Computed values

CuCo₈Sc₃ (R3m, rhombohedral) was studied in r²SCAN, where its Sc 3d partial density of states at the Fermi level per eV per Sc atom equals 0.42, its Co 3d partial density of states at the Fermi level per eV per Co atom equals 1.02 and its Cu 3d partial density of states at the Fermi level per eV per Cu atom equals 0.11.